First-principles data

Task: estimate the r2SCAN+rVV10 result for Bi<sub>3</sub>InTe<sub>6</sub> (space group R3m, #160).
Answer: unit cell volume (hexagonal axes, Z = 6) 2090 Å³ and volume per atom 34.83 Å³

Q: What does r²SCAN give for Ba<sub>3</sub>CaNd<sub>2</sub>Zn<sub>12</sub> (space group Imm2, #44)?
A: The conventional cell volume is 879.5 Å³ and the number of formula units Z is 2.

Task: estimate the r²SCAN result for Sr<sub>2</sub>InBiO<sub>6</sub> (space group C2/m, #12).
Answer: cell volume (20 atoms) 284.9 Å³

Task: estimate the GGA-PBEsol result for RuNiGe2 (space group P4/mmm).
Answer: unit cell volume (4 atoms) 51.91 Å³ and volume per atom 12.98 Å³

Task: estimate the GGA-PBEsol result for hexagonal close-packed zinc metal.
Answer: unit cell volume 28.43 Å³ and number of atoms in the cell 2

Q: What does r2SCAN+rVV10 give for CdNpO<sub>2</sub>(TeO<sub>3</sub>)<sub>2</sub> (space group C2/m, #12)?
A: The conventional cell volume (24 atoms) is 363.4 Å³.

Task: estimate the r2SCAN+rVV10 result for LiGeTe2 (space group P2/m).
Answer: cell volume V 224.7 Å³ and number of formula units Z 2

Task: estimate the r2SCAN+rVV10 result for Mn<sub>2</sub>Cl<sub>5</sub> (space group C2/m, #12).
Answer: unit-cell volume 636.2 Å³, number of formula units Z 4 and volume per atom 22.72 Å³

Task: estimate the rSCAN result for CuAu-I Ga<sub>0.5</sub>Al<sub>0.5</sub>As.
Answer: conventional cell volume 91.61 Å³ and number of atoms in the cell 4

Q: What does rVV10 give for BaPb<sub>2</sub>C<sub>2</sub>O<sub>6</sub>F<sub>2</sub> (space group R-3m, #166)?
A: The cell volume (hexagonal axes, Z = 3) is 551.3 Å³.

Q: What does LAK give for Mg3Cd (space group P63/mmc)?
A: The volume of the conventional unit cell is 175.4 Å³ and the number of formula units Z is 2.

Task: estimate the r2SCAN+SOC result for CdHfN<sub>2</sub> (space group R-3m, #166).
Answer: volume of the unit cell (hexagonal axes, Z = 3) 151.9 Å³ and volume per atom 12.66 Å³

Task: estimate the PET-OMat-S (machine-learned potential) result for ZrCu<sub>3</sub>NiGa (space group R3m, #160).
Answer: volume of the unit cell (hexagonal axes) 247.8 Å³ and number of atoms in the cell 18

Q: What does GGA-PBEsol give for Ag4C4N4Te3S (space group Pm)?
A: The volume of the unit cell is 383.6 Å³ and the number of atoms in the cell is 16.

Q: What does r²SCAN give for Cu<sub>5</sub>AuZn<sub>4</sub> (space group P4/mmm, #123)?
A: The unit cell volume is 128.5 Å³, the number of atoms in the cell is 10 and the volume per atom is 12.85 Å³.

Q: What does r²SCAN give for BaInGa<sub>3</sub> (space group I-4m2, #119)?
A: The volume of the unit cell (10 atoms) is 242.0 Å³.

Task: estimate the r2SCAN+rVV10 result for GaBN2 (space group P3m1).
Answer: volume of the unit cell (12 atoms) 144.8 Å³

Task: estimate the r²SCAN result for NaMgIrH<sub>6</sub> (space group P-43m, #215).
Answer: unit-cell volume 323.3 Å³ and number of formula units Z 4

Task: estimate the DFT-LDA result for Sc<sub>2</sub>GaBiO<sub>6</sub> (space group Cm, #8).
Answer: volume of the unit cell 229.8 Å³ and number of formula units Z 2

Q: What does r²SCAN give for BaPd<sub>4</sub>O<sub>8</sub> (space group R-3m, #166)?
A: The volume of the unit cell (hexagonal axes, Z = 3) is 636.1 Å³.

Q: What does HSE give for CaZrRhAl (space group F-43m, #216)?
A: The cell volume (Z = 4) is 291.6 Å³.

Q: What does GGA-PBEsol give for rock-salt NaCl (space group Fm-3m, #225)?
A: The cell volume V (8 atoms) is 174.6 Å³.

Q: What does r²SCAN give for alpha-iron sesquioxide?
A: The unit-cell volume (hexagonal axes) is 298.8 Å³ and the number of atoms in the cell is 30.

Task: estimate the GGA-PBEsol result for Cu2HgSiTeS3 (space group Cm).
Answer: cell volume V (Z = 2) 332.4 Å³